First-principles data

[r2SCAN meta-GGA] Rb3Dy2HoO6 (C2/m): electron mass (along a) = 0.56 m_e, electron mass (along b) = 0.56 m_e, electron mass (normal to the ab plane) = 0.64 m_e
[r2SCAN meta-GGA] AgFPbSe (P4/nmm, No. 129): computed least direct gap with spin-orbit coupling = 1.75 eV